At the r2SCAN+rVV10 level, VOF3 (space group #14) shows a lattice vibrational entropy at 50 K of 7.0 J/(mol K), a lattice vibrational entropy at 100 K of 26.5 J/(mol K), a lattice vibrational entropy at 200 K of 67.5 J/(mol K), a lattice vibrational entropy at 298 K of 101.5 J/(mol K), a lattice vibrational entropy at 600 K of 175.0 J/(mol K) and a lattice vibrational entropy at 1000 K of 235.0 J/(mol K).